CaZn3S4 (Pmn21) | PET-MAD, harmonic, at constant volume, on a structure that the potential relaxed and DFT didn't | lattice specific heat Cv at 298 K (harmonic phonons, ML potential): 181.6 J/(mol K)
Nb₂V₅Cu₃ (No. 51) | PET-OMat, harmonic, at constant volume, on a structure that the potential relaxed and DFT didn't | lattice specific heat Cv at 298 K (harmonic phonons, ML potential): 232 J/(mol K)
Sc₂MoN (No. 129) | PET-MAD, harmonic, at constant volume, on a structure that the potential relaxed and DFT didn't | lattice specific heat Cv at 298 K (harmonic phonons, ML potential): 84.4 J/(mol K)
MgZnBeO₃ (No. 9) | PET-MAD, harmonic, at constant volume, on a structure that the potential relaxed and DFT didn't | lattice specific heat Cv at 298 K (harmonic phonons, ML potential): 102.6 J/(mol K)
bismuth(III) oxide (Bi₂O₃) (No. 19) | a learned potential, harmonic, at constant volume, without any electrons' part, on a structure that the potential relaxed and DFT didn't | lattice specific heat Cv at 298 K (harmonic phonons, ML potential): 105.5 J/(mol K); vs observed: Bi2O3 (monoclinic, P21/c): heat capacity = 113.5 J/(mol K) (298 K)
LiBeAs (P4/nmm) | a learned potential, harmonic, at constant volume, without any electrons' part, on a structure that the potential relaxed and DFT didn't | lattice specific heat Cv at 298 K (harmonic phonons, ML potential): 62.7 J/(mol K)
Hf₂NbFe (No. 164) | PET-OMat, harmonic, at constant volume, on a structure that the potential relaxed and DFT didn't | lattice specific heat Cv at 298 K (harmonic phonons, ML potential): 95.6 J/(mol K)
Cu₃Zn₂O₅ (No. 5) | PET-OMat, harmonic, at constant volume, on a structure that the potential relaxed and DFT didn't | lattice specific heat Cv at 298 K (harmonic phonons, ML potential): 205 J/(mol K)
Ca₅Pb₃Zr₈O₂₄ (No. 26), element: Pb | a learned potential, harmonic, at constant volume, without any electrons' part, on a structure that the potential relaxed and DFT didn't | lattice specific heat Cv at 298 K (harmonic phonons, ML potential): 804 J/(mol K)
ScZr₃MoTc₇ (No. 156) | a learned potential, harmonic, at constant volume, without any electrons' part, on a structure that the potential relaxed and DFT didn't | lattice specific heat Cv at 298 K (harmonic phonons, ML potential): 282 J/(mol K)
LiCaPbInSe4 (Imma) | a learned potential, harmonic, at constant volume, on a structure that the potential relaxed and DFT didn't | lattice specific heat Cv at 298 K (harmonic phonons, ML potential): 192.0 J/(mol K)
Ba₄SI₃ (No. 166) | a learned potential, harmonic, at constant volume, without any electrons' part, on a structure that the potential relaxed and DFT didn't | lattice specific heat Cv at 298 K (harmonic phonons, ML potential): 195.2 J/(mol K)
gold (Au) | a learned potential, harmonic, at constant volume, on a structure that the potential relaxed and DFT didn't | lattice specific heat Cv at 298 K (harmonic phonons, ML potential): 24.5 J/(mol K); vs observed: heat capacity = 25.4 J/(mol K) (fcc)
InGaAl₂O₆ (No. 15) | a learned potential, harmonic, at constant volume, without any electrons' part, on a structure that the potential relaxed and DFT didn't | lattice specific heat Cv at 298 K (harmonic phonons, ML potential): 172 J/(mol K)
La₄AsO₂ (No. 63) | PET-OMat, harmonic, at constant volume, on a structure that the potential relaxed and DFT didn't | lattice specific heat Cv at 298 K (harmonic phonons, ML potential): 165.9 J/(mol K)
tungsten(VI) oxide (WO₃) (No. 176) | a learned potential, harmonic, at constant volume, without any electrons' part, on a structure that the potential relaxed and DFT didn't | lattice specific heat Cv at 298 K (harmonic phonons, ML potential): 71.2 J/(mol K); vs observed: WO3 (P21/c): heat capacity = 73.9 J/(mol K) (298 K)
CaMnO(SeO3) (C2) | PET-OMat, harmonic, at constant volume, on a structure that the potential relaxed and DFT didn't | lattice specific heat Cv at 298 K (harmonic phonons, ML potential): 141.4 J/(mol K)
BaPbCr₂O₅ (No. 3) | PET-OMat, harmonic, at constant volume, on a structure that the potential relaxed and DFT didn't | lattice specific heat Cv at 298 K (harmonic phonons, ML potential): 180.9 J/(mol K)
KAlBi (No. 12) | PET-MAD, harmonic, at constant volume, on a structure that the potential relaxed and DFT didn't | lattice specific heat Cv at 298 K (harmonic phonons, ML potential): 71.4 J/(mol K)
BaSrInO₃Cl (No. 129) | a learned potential, harmonic, at constant volume, on a structure that the potential relaxed and DFT didn't | lattice specific heat Cv at 298 K (harmonic phonons, ML potential): 152.6 J/(mol K)
Ir2PdGe (Cm) | PET-MAD, harmonic, at constant volume, on a structure that the potential relaxed and DFT didn't | lattice specific heat Cv at 298 K (harmonic phonons, ML potential): 95.6 J/(mol K)
Co₂₁Cu₆Al₂₅Ge₂ (No. 166) | a learned potential, harmonic, at constant volume, without any electrons' part, on a structure that the potential relaxed and DFT didn't | lattice specific heat Cv at 298 K (harmonic phonons, ML potential): 1188 J/(mol K)
MgZrAs2Se6 (P-3m1) | PET-MAD, harmonic, at constant volume, on a structure that the potential relaxed and DFT didn't | lattice specific heat Cv at 298 K (harmonic phonons, ML potential): 240 J/(mol K)
AgFeO(SeO₃) (No. 14) | PET-OMat, harmonic, at constant volume, on a structure that the potential relaxed and DFT didn't | lattice specific heat Cv at 298 K (harmonic phonons, ML potential): 141.4 J/(mol K)